Compound, Functional, Remark, Result, lab value
"Ru5Si3(010) [Pbam] deposited on SnF4(001) [I4/mmm], lattice match 2", r2SCAN+rVV10 with HSE06 band edges, this method failed a lab check: a barrier's change between two metals on one substrate, n-type Schottky barrier height 0.159 eV; p-type Schottky barrier height 5.38 eV, -
AuAl2 on AlGaN2(000-1), r2SCAN with HSE06 band edges, this method failed its lab check, n-type Schottky barrier height 2.32 eV; p-type Schottky barrier height 1.86 eV, -
monolayer GaS on NiTe2, r2SCAN+rVV10 with HSE06 band edges, "this method failed a lab check: a barrier's change between two contacts, against spectra", n-type Schottky barrier height 0.984 eV; p-type Schottky barrier height 2.29 eV, -
Tb contact on GaSb(110), r2SCAN with HSE06 band edges, this method failed a lab check: a barrier's change between two contacts on one III–V crystal; this method failed a lab check: a barrier's change between two nitrides or other such compounds on Si or Ge; 4f levels left out, n-type Schottky barrier height 0.31 eV; p-type Schottky barrier height 0.23 eV, -
Mg2Au contact on 6H-SiC(000-1), r2SCAN with HSE06 band edges, this method failed its lab check, n-type Schottky barrier height 0.63 eV; p-type Schottky barrier height 2.28 eV, -
ZrRu contact on Si(110), r2SCAN with HSE06 band edges, this method failed its lab check, n-type Schottky barrier height 0.51 eV; p-type Schottky barrier height 0.61 eV, -
Pt(001) in contact with ZrO2(101) (tetragonal zirconia structure), r2SCAN+rVV10 with HSE06 band edges, -, n-type Schottky barrier height 2.41 eV, -
IrSi on Si(110), r2SCAN with HSE06 band edges, -, n-type Schottky barrier height 0.65 eV; p-type Schottky barrier height 0.47 eV, "IrSi on Si: Schottky barrier for electrons = 0.888 eV (single crystal, (111) face, n-type Si, polycrystalline randomly oriented IrSi, current-voltage), Schottky barrier for holes = 0.13 eV (p-type)"